Computed values

| formula | symmetry | case | theory | remark | minimum Ir–Ir separation [Å] |
|---|---|---|---|---|---|
| Fe$_{25}$Ir$_{2}$ | No. 160 | dopants far apart | PBEsol | doubtful | 4.234 |
| Ta4Co7IrAl4 | Fd-3m | far pair | r2SCAN | - | 5.173 |